Computed values

Compound, Symmetry, Functional, Result
intermetallic MgNi3Be2, P4/mmm, r²SCAN, unit-cell volume (6 atoms) 61.56 Å³; volume per atom 10.26 Å³
intermetallic SrLaCo, Cmcm, r²SCAN+rVV10, unit cell volume 391.8 Å³; number of atoms in the cell 12; volume per atom 32.65 Å³
WNbGe2Si2, C2/m, r²SCAN, unit cell volume (12 atoms) 177.4 Å³
double perovskite CdBa2TeO6, -, HSE06, volume of the conventional unit cell 585.7 Å³; number of atoms in the cell 40
sodium zinc phosphide NaZnP, P-6m2, PET-MAD-S 1.6 (machine-learned potential), unit cell volume 60.72 Å³; number of formula units Z 1; volume per atom 20.24 Å³
Sr2Pd2Cd, Immm, r²SCAN, cell volume V (Z = 2) 254.7 Å³
barium magnesium antimonide BaMg2Sb2, P-3m1, PET-OMAD-S (machine-learned potential), unit cell volume 158.0 Å³; number of formula units Z 1
lithium strontium telluride Li2SrTe2, P-3m1, r²SCAN, conventional cell volume (5 atoms) 144.5 Å³
rubidium strontium molybdenum fluoride RbSrMoF6, Imma, r²SCAN+U, cell volume 644.4 Å³; number of formula units Z 4; volume per atom 17.90 Å³
Rb2SiF2Cl4, C2/m, BEEF-vdW, cell volume 478.1 Å³; number of formula units Z 2; volume per atom 26.56 Å³
intermetallic CaCu4Au, F-43m, r²SCAN, volume of the unit cell 355.7 Å³; number of formula units Z 4
titanium tantalum silicide TiTaSi2, P-6m2, PET-OMAD-S (machine-learned potential), cell volume V 60.46 Å³; number of formula units Z 1